Calculations on ZnAl2S4 [Fd-3m] with DFT-r2SCAN yield a cell volume V (56 atoms) of 1005 Å³.
With SCAN+rVV10, we obtain for MgZn$_{5}$GeO$_{8}$ [Immm] a cell volume V (Z = 2) of 302.0 Å³.